Computed values

r²SCAN shifted to the HSE06 gap predicts that MgScGaS4 (Imma) has a calculated onset–gap separation (E_onset − E_gap) of 0.20 eV, an absorption threshold for vertical transitions at α = 10 μm⁻¹ of 3.44 eV, a direct optical absorption coefficient α at λ = 589 nm of 0.95 per μm and a maximum theoretical PV efficiency for a 0.5-micrometer-thick absorber (direct absorption only) of 21.0 %.
r²SCAN shifted to the HSE06 gap predicts that K3CaPu2O9 (P-3m1) has a calculated onset–gap separation (E_onset − E_gap) of 0.17 eV, an absorption threshold for vertical transitions at α = 10 μm⁻¹ of 2.83 eV, a direct optical absorption coefficient α at λ = 589 nm of 0.00 per μm and a maximum theoretical PV efficiency for a 0.5-micrometer-thick absorber (direct absorption only) of 11.0 %.
r²SCAN+U shifted to the HSE06 gap gives Cs2UI5Cl (I4mm) a calculated onset–gap separation (E_onset − E_gap) of 0.10 eV, an absorption threshold for vertical transitions at α = 10 μm⁻¹ of 4.17 eV, a direct optical absorption coefficient α at λ = 589 nm of 0.00 per μm and a maximum theoretical PV efficiency for a 0.5-micrometer-thick absorber (direct absorption only) of 7.0 %.
r²SCAN+rVV10 shifted to the HSE06 gap gives FrGdCdTe3 (Cmcm) a calculated onset–gap separation (E_onset − E_gap) of 0.18 eV, an absorption threshold for vertical transitions at α = 10 μm⁻¹ of 2.91 eV, a direct optical absorption coefficient α at λ = 589 nm of 0.00 per μm and a maximum theoretical PV efficiency for a 0.5-micrometer-thick absorber (direct absorption only) of 12.7 %.
r²SCAN+rVV10 shifted to the HSE06 gap gives C10H9BrO2 (P-1) a calculated onset–gap separation (E_onset − E_gap) of 0.07 eV, an absorption threshold for vertical transitions at α = 10 μm⁻¹ of 2.92 eV, a direct optical absorption coefficient α at λ = 589 nm of 0.00 per μm and a maximum theoretical PV efficiency for a 0.5-micrometer-thick absorber (direct absorption only) of 5.8 %.
r²SCAN+rVV10 shifted to the HSE06 gap gives In2GaBr3 (Immm) a calculated onset–gap separation (E_onset − E_gap) of 0.11 eV, an absorption threshold for vertical transitions at α = 10 μm⁻¹ of 2.77 eV, a direct optical absorption coefficient α at λ = 589 nm of 4.7 per μm and a maximum theoretical PV efficiency for a 0.5-micrometer-thick absorber (direct absorption only) of 26.8 %.
r²SCAN+rVV10 shifted to the HSE06 gap gives AgPdSbSe3 (P212121) a calculated onset–gap separation (E_onset − E_gap) of 0.18 eV, an absorption threshold for vertical transitions at α = 10 μm⁻¹ of 1.44 eV, a direct optical absorption coefficient α at λ = 589 nm of 37 per μm and a maximum theoretical PV efficiency for a 0.5-micrometer-thick absorber (direct absorption only) of 27.7 %.
r²SCAN+U shifted to the HSE06 gap predicts that Mn3Cr2Sb(PO4)6 (P1) has a calculated onset–gap separation (E_onset − E_gap) of 0.00 eV, an absorption threshold for vertical transitions at α = 10 μm⁻¹ of 1.18 eV, a direct optical absorption coefficient α at λ = 589 nm of 1.7 per μm and a maximum theoretical PV efficiency for a 0.5-micrometer-thick absorber (direct absorption only) of 29.4 %.
r²SCAN+rVV10 shifted to the HSE06 gap gives Ba2Ag3US6 (C2/m) a calculated onset–gap separation (E_onset − E_gap) of 0.11 eV, an absorption threshold for vertical transitions at α = 10 μm⁻¹ of 2.45 eV, a direct optical absorption coefficient α at λ = 589 nm of 3.7 per μm and a maximum theoretical PV efficiency for a 0.5-micrometer-thick absorber (direct absorption only) of 20.0 %.
r²SCAN+rVV10 shifted to the HSE06 gap predicts that GeAs2Se4 (R-3m) has a calculated onset–gap separation (E_onset − E_gap) of 0.09 eV, an absorption threshold for vertical transitions at α = 10 μm⁻¹ of 1.12 eV, a direct optical absorption coefficient α at λ = 589 nm of 84 per μm and a maximum theoretical PV efficiency for a 0.5-micrometer-thick absorber (direct absorption only) of 26.0 %.
r²SCAN+rVV10 shifted to the HSE06 gap gives Cu2NpBr6 (P21/c) a calculated onset–gap separation (E_onset − E_gap) of 0.02 eV, an absorption threshold for vertical transitions at α = 10 μm⁻¹ of 2.55 eV, a direct optical absorption coefficient α at λ = 589 nm of 0.00 per μm and a maximum theoretical PV efficiency for a 0.5-micrometer-thick absorber (direct absorption only) of 15.8 %.
r²SCAN+U shifted to the HSE06 gap predicts that AgMnF6 (I4/mmm) has a calculated onset–gap separation (E_onset − E_gap) of 0.28 eV, an absorption threshold for vertical transitions at α = 10 μm⁻¹ of 2.68 eV, a direct optical absorption coefficient α at λ = 589 nm of 0.00 per μm and a maximum theoretical PV efficiency for a 0.5-micrometer-thick absorber (direct absorption only) of 15.5 %.
r²SCAN+rVV10 shifted to the HSE06 gap gives CaSn2S5 (Pmmn) a calculated onset–gap separation (E_onset − E_gap) of 0.07 eV, an absorption threshold for vertical transitions at α = 10 μm⁻¹ of 3.44 eV, a direct optical absorption coefficient α at λ = 589 nm of 0.00 per μm and a maximum theoretical PV efficiency for a 0.5-micrometer-thick absorber (direct absorption only) of 16.1 %.
r²SCAN shifted to the HSE06 gap gives SrRuF5 (C2/c) a calculated onset–gap separation (E_onset − E_gap) of 0.04 eV, an absorption threshold for vertical transitions at α = 10 μm⁻¹ of 3.82 eV, a direct optical absorption coefficient α at λ = 589 nm of 0.00 per μm and a maximum theoretical PV efficiency for a 0.5-micrometer-thick absorber (direct absorption only) of 3.0 %.
r²SCAN shifted to the HSE06 gap with spin–orbit coupling predicts that RaBiBS4 (C2/m) has a calculated onset–gap separation (E_onset − E_gap) of 0.28 eV, an absorption threshold for vertical transitions at α = 10 μm⁻¹ of 2.85 eV, a direct optical absorption coefficient α at λ = 589 nm of 0.00 per μm and a maximum theoretical PV efficiency for a 0.5-micrometer-thick absorber (direct absorption only) of 7.7 %.
r²SCAN+rVV10 shifted to the HSE06 gap predicts that GaHTe (Cm) has a calculated onset–gap separation (E_onset − E_gap) of 0.88 eV, an absorption threshold for vertical transitions at α = 10 μm⁻¹ of 3.17 eV, a direct optical absorption coefficient α at λ = 589 nm of 0.00 per μm and a maximum theoretical PV efficiency for a 0.5-micrometer-thick absorber (direct absorption only) of 5.5 %.
r²SCAN+rVV10 shifted to the HSE06 gap gives YZn3Sb3 (P63/mmc) a calculated onset–gap separation (E_onset − E_gap) of 0.80 eV, an absorption threshold for vertical transitions at α = 10 μm⁻¹ of 1.51 eV, a direct optical absorption coefficient α at λ = 589 nm of 35 per μm and a maximum theoretical PV efficiency for a 0.5-micrometer-thick absorber (direct absorption only) of 2.0 %.
r²SCAN+rVV10 shifted to the HSE06 gap predicts that Cd2ZnTe3 (Cc) has a calculated onset–gap separation (E_onset − E_gap) of 0.04 eV, an absorption threshold for vertical transitions at α = 10 μm⁻¹ of 2.95 eV, a direct optical absorption coefficient α at λ = 589 nm of 3.5 per μm and a maximum theoretical PV efficiency for a 0.5-micrometer-thick absorber (direct absorption only) of 25.8 %.
r²SCAN+U shifted to the HSE06 gap predicts that CaFe5O7 (P21/m) has a calculated onset–gap separation (E_onset − E_gap) of 0.39 eV, an absorption threshold for vertical transitions at α = 10 μm⁻¹ of 1.91 eV, a direct optical absorption coefficient α at λ = 589 nm of 1.5 per μm and a maximum theoretical PV efficiency for a 0.5-micrometer-thick absorber (direct absorption only) of 20.9 %.
r²SCAN+U shifted to the HSE06 gap predicts that MnFeGaO4 (Imma) has a calculated onset–gap separation (E_onset − E_gap) of 0.22 eV, an absorption threshold for vertical transitions at α = 10 μm⁻¹ of 3.01 eV, a direct optical absorption coefficient α at λ = 589 nm of 0.00 per μm and a maximum theoretical PV efficiency for a 0.5-micrometer-thick absorber (direct absorption only) of 13.0 %.
r²SCAN shifted to the HSE06 gap gives AlCr3VS8 (R3m) a calculated onset–gap separation (E_onset − E_gap) of 0.00 eV, an absorption threshold for vertical transitions at α = 10 μm⁻¹ of 1.68 eV, a direct optical absorption coefficient α at λ = 589 nm of 4.5 per μm and a maximum theoretical PV efficiency for a 0.5-micrometer-thick absorber (direct absorption only) of 31.9 %.
r²SCAN shifted to the HSE06 gap gives Li4Ra3P4 (Immm) a calculated onset–gap separation (E_onset − E_gap) of 0.79 eV, an absorption threshold for vertical transitions at α = 10 μm⁻¹ of 2.84 eV, a direct optical absorption coefficient α at λ = 589 nm of 4.7 per μm and a maximum theoretical PV efficiency for a 0.5-micrometer-thick absorber (direct absorption only) of 16.8 %.
r²SCAN+rVV10 shifted to the HSE06 gap predicts that CaGdCuTe3 (Cmcm) has a calculated onset–gap separation (E_onset − E_gap) of 0.44 eV, an absorption threshold for vertical transitions at α = 10 μm⁻¹ of 2.52 eV, a direct optical absorption coefficient α at λ = 589 nm of 3.8 per μm and a maximum theoretical PV efficiency for a 0.5-micrometer-thick absorber (direct absorption only) of 19.1 %.
r²SCAN+rVV10 shifted to the HSE06 gap gives Rb2PaPu2S6 (C2/m) a calculated onset–gap separation (E_onset − E_gap) of 0.03 eV, an absorption threshold for vertical transitions at α = 10 μm⁻¹ of 2.08 eV and a maximum theoretical PV efficiency for a 0.5-micrometer-thick absorber (direct absorption only) of 14.8 %.